crystal & symmetry & method & width of the hyperbolic frequency range [eV] & mean imaginary dielectric constant ε₂ due to interband transitions at wavelengths of 800 to 2500 nm \\
\hline
La-Y-Cu compound La$_4$YCu$_5$ & P4/mmm, no. 123 & r2SCAN meta-GGA & 0.00 & 24 \\